1. ScAl₃C₃ [Pnma], point defect Hᵢ: a hydrogen-like model (on r2SCAN's band mass) (remark: a hydrogen-like estimate) donor level below the CBM 0.01 eV, depth of the defect's deepest level from the nearer band edge 0.01 eV
2. SrMg2O3 [Immm], interstitial Ag: r2SCAN, against HSE06's band edges donor level below the CBM 1.42 eV, depth of the defect's deepest level from the nearer band edge 1.42 eV